Calculated properties

r²SCAN with HSE06 band edges run on double perovskite Sr₂SmSbO₆, lanthanum substituting for strontium (LaSr), in the growth that favours it most finished: formation energy for E_F in the middle of the band gap = -0.17 eV
Meep, on r²SCAN run on Ti₄MoC₄N (space group R3̄m) finished: contrast of the reticle's dense line/space pattern = 95.0 %, mask's best-focus shift between two pitches = 5.5 nm